Simulation summary

Q: What does r2SCAN+rVV10 give for amorphous C50H50 at 1.738 g/cm³ (remark: a learned potential made the glass)?
A: The pressure is 8.2 GPa.